Calculated properties

HISS gives monoclinic Pd5Pb [C2/m, No. 12] a lowest optical phonon frequency at Γ (imaginary shown as negative) of 78.05 cm⁻¹.

HSE06 predicts that cubic Ra2MgSeO6 [Fm-3m, No. 225] has a lowest optical phonon frequency at Γ (imaginary shown as negative) of 110.1 cm⁻¹.